DFT results

## monoclinic ZnHgAs4 (C2, #5)
AFQMC on cohesion (with the RPA's size correction) results
E_coh (AFQMC): 2.28 eV/atom
ratio of the correlation contribution to the total cohesive energy: 77 %

## chalcopyrite lithium aluminum ditelluride
AFQMC on cohesion (with the RPA's size correction) results
E_coh (AFQMC): 3.38 eV/atom
ratio of the correlation contribution to the total cohesive energy: 37 %